{"formula": "MnCo2Al", "sg": "Fm-3m", "case": "+0.75% biaxial strain in the (001) plane", "xc": "DFT (PBEsol)", "volume [Å³ per atom]": 11.2}
{"formula": "AgAsCu2Te4", "sg": "I-42m", "xc": "rev-vdW-DF2", "volume [Å³ per atom]": 29.3}
{"formula": "GaNTi2 MAX phase", "case": "+1.6% strain applied along the [1-100] axis", "xc": "r2SCAN meta-GGA", "volume [Å³ per atom]": 13.0}
{"formula": "CaRhGeN", "sg": "P4/nmm", "xc": "HISS", "volume [Å³ per atom]": 16.4}